According to HSE06, orthorhombic RuZnGe (Fdd2) has a theoretical least direct gap of 1.04 eV.
At the r2SCAN+rVV10 level, monoclinic Ga₂Se₃ shows a density of 5.08 g/cm³, an energy above competing phases of -25 meV/atom and a cohesive energy of 3.53 eV/atom. Measurements on Ga2Se3 (phase not stated) find a cohesive energy of 3.37 eV per atom (heats of formation).
At the PBE, from the optical spectrum level, orthorhombic LuIrSi (Pnma) (wavelength: 633, thickness: 10) shows a plasma energy of the free electrons of 2.53 eV.
According to PET-OMAD-S (machine-learned potential), tetragonal TiWPtCu (P4mm) (remark: doubtful: the cell is unstable against strain in DFT) has a shear modulus (Hill average) of 57.92 GPa, a Young's modulus (Hill average) of 159.3 GPa, an elastic constant C11 of 242.1 GPa, an elastic constant C12 of 227.0 GPa, an elastic constant C13 of 158.1 GPa and an elastic constant C33 of 343.2 GPa.
According to optB88-vdW, C15 HfNi2 (Fd-3m) has a density of states within about 0.4 eV of the Fermi level of 0.798 states/eV per atom.
According to PBEsol+DMFT at 600 K with a fixed double counting, paramagnetic, cubic ZrCo₂Zn (Fm3̄m) (double counting: fixed, kelvin: 600) has a paramagnet's gap by DMFT of 0.0 eV, a mass enhancement by DMFT of 1.4, an electronic heat capacity coefficient γ by DMFT, per formula unit of 3.3 mJ/(mol K²), a paramagnet's largest lasting local moment along one axis by DMFT of 0.1 μB and a largest instantaneous local moment along one axis by DMFT of 1.41 μB.
According to r2SCAN+U, Li2NiCoO4 (C2/m) has a density of 4.99 g/cm³ and an energy above competing phases of 48 meV/atom.
According to r2SCAN's bands fitted to HSE06's (with spin-orbit coupling), zinc-blende GaN (F-43m) (temperature: 300, bands: hse06, carriers: electrons, doping: 19) has a band gap of the bands used, in HSE06 with spin-orbit coupling of 3.00 eV.